First-principles data

AgCuIn2Se4 (I-42m), (100) surface, 5.9 Å film / DFT (PBEsol) / surface ionization energy: 5.36 eV
strontium nickelate (C2/m, monoclinic), (1 0 0) face, spin-restricted / r²SCAN+U+rVV10 / surface ionization energy: 4.73 eV
SrGe2F6 (C2/m, monoclinic), (0 0 1) face, outermost layer Ge, subsurface F, from the bulk band edges / r²SCAN+rVV10 / surface ionization energy: 6.55 eV
CdAl4O7 (C2/c, monoclinic), (1 1 0) face, outermost layer O, subsurface Al, from the bulk band edges / hybrid DFT (HSE06) / surface ionization energy: 7.77 eV
alpha-strontium metatantalate, (2 0 1) face, outermost layer 2 O, subsurface SrO2, from the bulk band edges / DFT (r2SCAN) / surface ionization energy: 6.48 eV
Cu(O2)F3 (P2/m, monoclinic), (0 0 1) face, outermost layer O, subsurface O, from the bulk band edges / hybrid DFT (HSE06) / surface ionization energy: 8.27 eV
ordered AlAs0.5P0.5 (P-4m2, tetragonal), (0 0 1) face, outermost layer half a plane of Al, subsurface As, from the bulk band edges / DFT (r2SCAN) / surface ionization energy: 5.53 eV
CaIn2As2 (R-3m), (10-11) surface, ending in half a plane of Ca over As, from the bulk band edges / r²SCAN+rVV10 / surface ionization energy: 3.05 eV
Mg3Fe2O7 (Cmc21), (110) surface, ending in O over Mg and O, from the bulk band edges / hybrid DFT (HSE06) / surface ionization energy: 6.84 eV
CuScS2 (P3m1), (10-12) surface, ending in S over Sc, from the bulk band edges / DFT (r2SCAN) / surface ionization energy: 5.09 eV
PdPS (Pbcn), (100) surface, ending in S over Pd, from the bulk band edges / hybrid DFT (HSE06) / surface ionization energy: 6.22 eV
YTaO4 (Pmn21), (100) surface, 3.5 Å film / DFT (r2SCAN) / surface ionization energy: 6.12 eV
CuTe2I (P21/c, monoclinic), (1 0 -2) face, outermost layer CuI, subsurface Te, from the bulk band edges / r²SCAN+rVV10 / surface ionization energy: 5.60 eV
Ag5VS4F2 (Amm2, orthorhombic), (0 1 0) face, outermost layer Ag2F, subsurface S, from the bulk band edges / DFT (r2SCAN) / surface ionization energy: 5.86 eV
GeAs2Te4 (R-3m, rhombohedral), (0001) face / r²SCAN+D4 / surface ionization energy: 4.85 eV
Tl3SbS4 (P-1, triclinic), (0 0 1) face, outermost layer Tl, subsurface S, from the bulk band edges / hybrid DFT (HSE06) / surface ionization energy: 5.28 eV
SrMn3(PO4)3 (Imma), (011) surface, ending in half a plane of MnO4 over 2 Mn, from the bulk band edges / r²SCAN+U / surface ionization energy: 5.98 eV
Cs4Re6(CN)4S9 (P-1), (100) surface, ending in 2 N over 2 Cs, from the bulk band edges / hybrid DFT (HSE06) / surface ionization energy: 4.79 eV
CaBiS2F (P4/nmm, tetragonal), (1 1 2) face, outermost layer S (out of CaS), subsurface Bi, half a plane of F, S, Ca (out of CaS) and CaS, from the bulk band edges / r²SCAN+rVV10 / surface ionization energy: 5.00 eV
barium iron tantalate (Fm-3m, cubic), (1 1 0) face, outermost layer half a plane of O, subsurface Ba2FeTaO2, from the bulk band edges / r²SCAN+U / surface ionization energy: 6.43 eV
copper barium tin selenide (Ama2, orthorhombic), (0 1 1) face, outermost layer Se, subsurface Ba2Se2, from the bulk band edges / r²SCAN+rVV10 / surface ionization energy: 4.23 eV
BaSrNb4O12 (P4/mmm), (001) surface, ending in half a plane of SrO2 over Nb2O4, from the bulk band edges / hybrid DFT (HSE06) / surface ionization energy: 6.68 eV
C13H14Cl2N2Zn (P21/m, monoclinic), (0 0 1) face, outermost layer 2 H, subsurface 2 H and H2Cl, from the bulk band edges / r²SCAN+rVV10 / surface ionization energy: 6.53 eV
B3 beryllium sulphide, (2 1 1) face, outermost layer half a plane of BeS, subsurface BeS, from the bulk band edges / hybrid DFT (HSE06) / surface ionization energy: 6.75 eV
ordered ZnSn0.5Ge0.5P2 (I-4, tetragonal), (0 0 1) face, outermost layer half a plane of ZnSn, subsurface 2 P, from the bulk band edges / hybrid DFT (HSE06) / surface ionization energy: 4.91 eV
ordered Sn0.25Ge0.75Te (Pmn21, orthorhombic), (1 1 0) face, outermost layer half a plane of Te, subsurface Ge, from the bulk band edges / hybrid DFT (HSE06) / surface ionization energy: 4.53 eV
scandium pyrogermanate (P21/c, monoclinic), (0 1 0) face / DFT (r2SCAN) / surface ionization energy: 7.72 eV
Cs2H2SiP4O14 (P-1, triclinic), (0 0 1) face, outermost layer O, subsurface Cs, from the bulk band edges / hybrid DFT (HSE06) / surface ionization energy: 7.71 eV
lanthanum tantalum oxynitride (Fmmm, orthorhombic), (0 0 1) face, outermost layer TaON, subsurface LaN, from the bulk band edges / hybrid DFT (HSE06) / surface ionization energy: 5.66 eV
tetragonal Ruddlesden-Popper Sr3Hf2O7, (1 0 1) face, outermost layer half a plane of Sr, subsurface O, Sr and O, from the bulk band edges / DFT (r2SCAN) / surface ionization energy: 4.36 eV
rhombohedral LAO (R-3c, rhombohedral), (10-11) face, outermost layer half a plane of LaO, subsurface O, from the bulk band edges / hybrid DFT (HSE06) / surface ionization energy: 6.85 eV
La3VO6 (Cmc21, orthorhombic), (2 2 1) face, outermost layer 2 O, subsurface O and LaVO2, from the bulk band edges / r²SCAN+U / surface ionization energy: 3.09 eV